Calculated properties

Formula, Space group, System, Method, Remark, Result
Ruddlesden–Popper Ba3Sn2O7, -, at 300 K, r²SCAN, -, lattice contribution to the thermal conductivity 5.3 W/m-K; lattice thermal conductivity κ_l in the absence of isotopic disorder 5.3 W/m-K; lattice thermal conductivity at a grain size of 100 nm 3.5 W/m-K; phonon thermal diffusivity D_ph 2.3 mm²/s; ρc_v 2.25 MJ/(m³ K); C_v-weighted anharmonic phonon linewidth as % of frequency 2.3
TiTa2Mo5, "I4/mmm, No. 139", +1.6% uniaxial strain along [110], HSE12, -, calculated energy band gap 0.00 eV
2H-SnS2, "P-3m1, No. 164", "Er-for-Sn substitution, in the growth that favours it most", r2SCAN+rVV10 with HSE06 band edges, -, "formation energy (charge +1, Fermi level at VBM) 1.04 eV; formation energy (charge 0, Fermi level at VBM) 1.88 eV; formation energy (charge -1, Fermi level at VBM) 2.43 eV"
Mg2WIr5B2, "P4/mbm, No. 127", -, r²SCAN, -, mean net atomic charge of Mg from Bader analysis 1.67 e; mean net atomic charge of W from Bader analysis 1.01 e; mean net atomic charge of Ir from Bader analysis -0.92 e; mean net atomic charge of B from Bader analysis 0.12 e
Y4InAsTe2, "P2/m, No. 10", -, r2SCAN+rVV10, -, volume per atom 28.1 Å³ per atom
Hf3Cu4Ge2, "P-62m, No. 189", -, r²SCAN, -, temperature coefficient of resistivity at room temperature 0.36 % per K; specific electrical resistance at 77 K 10 uOhm cm; electrical resistivity ρ at room temperature of a 8 nm wire oriented along the most favourable of the three axes 83 uOhm cm; current-weighted MFP at room temperature 5.4 nm; Drude momentum relaxation time at room temperature 13 fs; electronic heat conductivity λ_e at room temperature by the Wiedemann–Franz–Lorenz law 12 W/m-K
LaYAu3, "Cmcm, No. 63", -, r²SCAN, -, electric field gradient V_zz at La -4.37 ×10²¹ V/m²; size of the La NMR quadrupolar coupling C_Q 21.8 MHz; highest pure quadrupole resonance frequency of lanthanum 4.40 MHz; electric field gradient V_zz at Y 2.55 ×10²¹ V/m²; EFG asymmetry (Y) 0.08
Nb6BiTe, "Pm-3, No. 200", H in an interstitial position, revTPSS, in a cell of 8 atoms, E_b of one added H atom -0.05 eV; relaxation volume of one H interstitial 3.3 Å^3
LaCuSn, "P63/mmc, No. 194", electrons in the conduction band, HSE06+SOC, -, Seebeck coefficient α for a doping density of 1e+18/cm³ at 600 K -19 μV/K; Seebeck coefficient α for a doping density of 1e+19/cm³ at 600 K -19 μV/K; Seebeck coefficient α for a doping density of 1e+20/cm³ at 600 K -19 μV/K; Seebeck coefficient α for a doping density of 1e+21/cm³ at 600 K -20 μV/K
amorphous As50Sn15Te35, -, -, r2SCAN+rVV10, a learned potential made the glass, harmonic vibrational heat capacity per unit mass at 500 K 0.246 J/g·K; harmonic vibrational heat capacity per unit mass at 600 K 0.247 J/g·K
TiCrAs, "P-62m, No. 189", -, r²SCAN, -, incompressibility 116 GPa
ZrTiFe4, P-3m1, -, r²SCAN, -, volume per atom 14.2 Å³ per atom